First-principles data

Q: What does r²SCAN + SOC give for CsTlGa<sub>2</sub>Br<sub>8</sub> [R-3, no. 148]?
A: The valence-band spin splitting Δ<sub>v</sub> is 0.00 meV, the valence-band spin-splitting constant is 0.00 eV Å, the energy separation of the spin-split conduction bands is 0.00 meV and the spin-splitting coefficient α for conduction electrons is 0.00 eV Å.

Q: What does r²SCAN + SOC give for Ba<sub>3</sub>La<sub>3</sub>Ti<sub>4</sub>NbO<sub>18</sub> [R3m, no. 160]?
A: The valence-band spin splitting Δ<sub>v</sub> is 0.00 meV and the energy separation of the spin-split conduction bands is 0.00 meV.

Q: What does r²SCAN + SOC give for Rb<sub>2</sub>MgIBr<sub>3</sub> [Immm, no. 71]?
A: The valence-band spin splitting Δ<sub>v</sub> is 0.00 meV, the valence-band spin-splitting constant is 0.00 eV Å, the energy separation of the spin-split conduction bands is 0.00 meV and the spin-splitting coefficient α for conduction electrons is 0.00 eV Å.

Q: What does r²SCAN + SOC give for Li(N<sub>2</sub>H<sub>4</sub>)(BH<sub>4</sub>) [Cc, no. 9]?
A: The valence-band spin splitting Δ<sub>v</sub> is 0.00 meV and the energy separation of the spin-split conduction bands is 0.00 meV.

Q: What does r²SCAN + SOC give for CsK<sub>2</sub>InCl<sub>6</sub> [R3, no. 146]?
A: The valence-band spin splitting Δ<sub>v</sub> is 7 meV, the valence-band spin-splitting constant is 0.09 eV Å and the energy separation of the spin-split conduction bands is 0.00 meV.

Task: estimate the r²SCAN + SOC result for K<sub>2</sub>Pd(OH)<sub>6</sub> [R-3, no. 148].
Answer: valence-band spin splitting Δ<sub>v</sub> 0.00 meV, valence-band spin-splitting constant 0.00 eV Å, energy separation of the spin-split conduction bands 0.00 meV and spin-splitting coefficient α for conduction electrons 0.00 eV Å

Q: What does r²SCAN + SOC give for Li<sub>2</sub>SrSnSe<sub>4</sub> [I-42m, no. 121]?
A: The valence-band spin splitting Δ<sub>v</sub> is 0.00 meV, the valence-band spin-splitting constant is 0.11 eV Å and the energy separation of the spin-split conduction bands is 0.00 meV.

Task: estimate the r²SCAN + SOC result for PbGe4O9 [C2].
Answer: valence-band spin splitting Δ<sub>v</sub> 4 meV and energy separation of the spin-split conduction bands 120 meV

Q: What does r²SCAN + SOC give for LiP<sub>7</sub> [I4<sub>1</sub>/acd, no. 142]?
A: The valence-band spin splitting Δ<sub>v</sub> is 0.00 meV, the valence-band spin-splitting constant is 0.00 eV Å, the energy separation of the spin-split conduction bands is 0.00 meV and the spin-splitting coefficient α for conduction electrons is 0.00 eV Å.

Q: What does r²SCAN + SOC give for C<sub>5</sub>H<sub>6</sub>N<sub>3</sub>Br [P-1, no. 2]?
A: The valence-band spin splitting Δ<sub>v</sub> is 0.00 meV, the valence-band spin-splitting constant is 0.00 eV Å, the energy separation of the spin-split conduction bands is 0.00 meV and the spin-splitting coefficient α for conduction electrons is 0.00 eV Å.

Task: estimate the r²SCAN + SOC result for Ba4As2O [Cmce].
Answer: valence-band spin splitting Δ<sub>v</sub> 0.00 meV, valence-band spin-splitting constant 0.00 eV Å, energy separation of the spin-split conduction bands 0.00 meV and spin-splitting coefficient α for conduction electrons 0.00 eV Å

Q: What does r²SCAN + SOC give for BiMg<sub>2</sub>AlO<sub>6</sub> [R3, no. 146]?
A: The valence-band spin splitting Δ<sub>v</sub> is 10 meV and the energy separation of the spin-split conduction bands is 0.00 meV.

Q: What does r²SCAN + SOC give for K3BiTe3 [P213]?
A: The valence-band spin splitting Δ<sub>v</sub> is 0.00 meV, the energy separation of the spin-split conduction bands is 0.00 meV and the spin-splitting coefficient α for conduction electrons is 0.09 eV Å.

Task: estimate the r²SCAN + SOC result for C<sub>8</sub>H<sub>12</sub>FNO<sub>4</sub>S [P-1, no. 2].
Answer: valence-band spin splitting Δ<sub>v</sub> 0.00 meV, valence-band spin-splitting constant 0.00 eV Å, energy separation of the spin-split conduction bands 0.00 meV and spin-splitting coefficient α for conduction electrons 0.00 eV Å

Task: estimate the r²SCAN + SOC result for CaYbBr<sub>4</sub> [Cmmm, no. 65].
Answer: valence-band spin splitting Δ<sub>v</sub> 0.00 meV, valence-band spin-splitting constant 0.00 eV Å, energy separation of the spin-split conduction bands 0.00 meV and spin-splitting coefficient α for conduction electrons 0.00 eV Å

Q: What does r²SCAN + SOC give for Ta2O5 [Cm]?
A: The valence-band spin splitting Δ<sub>v</sub> is 5 meV and the energy separation of the spin-split conduction bands is 62 meV.

Q: What does r²SCAN + SOC give for Na<sub>3</sub>BiO<sub>3</sub> [I-43m, no. 217]?
A: The valence-band spin splitting Δ<sub>v</sub> is 0.00 meV and the energy separation of the spin-split conduction bands is 0.00 meV.

Q: What does r²SCAN + SOC give for GeN<sub>4</sub>H<sub>10</sub>F<sub>6</sub> [P2<sub>1</sub>/c, no. 14]?
A: The valence-band spin splitting Δ<sub>v</sub> is 0.00 meV, the valence-band spin-splitting constant is 0.00 eV Å, the energy separation of the spin-split conduction bands is 0.00 meV and the spin-splitting coefficient α for conduction electrons is 0.00 eV Å.

Q: What does r²SCAN + SOC give for La<sub>2</sub>TcO<sub>5</sub> [I4/m, no. 87]?
A: The valence-band spin splitting Δ<sub>v</sub> is 0.00 meV, the valence-band spin-splitting constant is 0.00 eV Å, the energy separation of the spin-split conduction bands is 0.00 meV and the spin-splitting coefficient α for conduction electrons is 0.00 eV Å.

Task: estimate the r²SCAN + SOC result for CsH [Cmcm].
Answer: valence-band spin splitting Δ<sub>v</sub> 0.00 meV, valence-band spin-splitting constant 0.00 eV Å, energy separation of the spin-split conduction bands 0.00 meV and spin-splitting coefficient α for conduction electrons 0.00 eV Å

Task: estimate the r²SCAN + SOC result for Ca<sub>2</sub>PdO<sub>4</sub> [Pbam, no. 55].
Answer: valence-band spin splitting Δ<sub>v</sub> 0.00 meV, valence-band spin-splitting constant 0.00 eV Å, energy separation of the spin-split conduction bands 0.00 meV and spin-splitting coefficient α for conduction electrons 0.00 eV Å

Q: What does r²SCAN + SOC give for KCrUO<sub>6</sub>(NO<sub>3</sub>) [P2<sub>1</sub>/c, no. 14]?
A: The valence-band spin splitting Δ<sub>v</sub> is 0.00 meV, the valence-band spin-splitting constant is 0.00 eV Å, the energy separation of the spin-split conduction bands is 0.00 meV and the spin-splitting coefficient α for conduction electrons is 0.00 eV Å.

Task: estimate the r²SCAN + SOC result for Cs<sub>4</sub>YAc<sub>3</sub>O<sub>8</sub> [R-3m, no. 166].
Answer: valence-band spin splitting Δ<sub>v</sub> 0.00 meV, valence-band spin-splitting constant 0.00 eV Å, energy separation of the spin-split conduction bands 0.00 meV and spin-splitting coefficient α for conduction electrons 0.00 eV Å

Task: estimate the r²SCAN + SOC result for FrK<sub>2</sub>At<sub>3</sub> [P-3m1, no. 164].
Answer: valence-band spin splitting Δ<sub>v</sub> 0.00 meV, valence-band spin-splitting constant 0.00 eV Å, energy separation of the spin-split conduction bands 0.00 meV and spin-splitting coefficient α for conduction electrons 0.00 eV Å

Task: estimate the r²SCAN + SOC result for AlZrBr<sub>7</sub> [Pc, no. 7].
Answer: valence-band spin splitting Δ<sub>v</sub> 100 meV, valence-band spin-splitting constant 0.21 eV Å, energy separation of the spin-split conduction bands 43 meV and spin-splitting coefficient α for conduction electrons 0.18 eV Å

Q: What does r²SCAN + SOC give for RbSrBeCl<sub>5</sub> [C2/c, no. 15]?
A: The valence-band spin splitting Δ<sub>v</sub> is 0.00 meV, the valence-band spin-splitting constant is 0.00 eV Å, the energy separation of the spin-split conduction bands is 0.00 meV and the spin-splitting coefficient α for conduction electrons is 0.00 eV Å.

Task: estimate the r²SCAN + SOC result for RbTlGa<sub>2</sub>I<sub>4</sub> [P2/m, no. 10].
Answer: valence-band spin splitting Δ<sub>v</sub> 0.00 meV, valence-band spin-splitting constant 0.00 eV Å, energy separation of the spin-split conduction bands 0.00 meV and spin-splitting coefficient α for conduction electrons 0.00 eV Å

Q: What does r²SCAN + SOC give for CuSbS<sub>2</sub> (copper antimony disulphide) [C2/c, no. 15]?
A: The valence-band spin splitting Δ<sub>v</sub> is 0.00 meV, the valence-band spin-splitting constant is 0.00 eV Å, the energy separation of the spin-split conduction bands is 0.00 meV and the spin-splitting coefficient α for conduction electrons is 0.00 eV Å.

Q: What does r²SCAN + SOC give for Li2GeV2SiO10 [Pm]?
A: The valence-band spin splitting Δ<sub>v</sub> is 0.00 meV and the energy separation of the spin-split conduction bands is 0.00 meV.

Task: estimate the r²SCAN + SOC result for Ba5In4Sb6 [Pmmn].
Answer: valence-band spin splitting Δ<sub>v</sub> 0.00 meV, valence-band spin-splitting constant 0.00 eV Å, energy separation of the spin-split conduction bands 0.00 meV and spin-splitting coefficient α for conduction electrons 0.00 eV Å

Task: estimate the r²SCAN + SOC result for Sr<sub>2</sub>BiGaO<sub>6</sub> [P2<sub>1</sub>/c, no. 14].
Answer: valence-band spin splitting Δ<sub>v</sub> 0.00 meV, valence-band spin-splitting constant 0.00 eV Å, energy separation of the spin-split conduction bands 0.00 meV and spin-splitting coefficient α for conduction electrons 0.00 eV Å

Q: What does r²SCAN + SOC give for K<sub>2</sub>Cd<sub>3</sub>Ge<sub>2</sub>S<sub>8</sub> [C2, no. 5]?
A: The valence-band spin splitting Δ<sub>v</sub> is 0.00 meV, the valence-band spin-splitting constant is 0.07 eV Å and the energy separation of the spin-split conduction bands is 0.00 meV.